Calculated properties

We ran r2SCAN+rVV10 on ZrIr2Zn (Fm-3m) and found that its unit cell volume (16 atoms) is 249.4 Å³.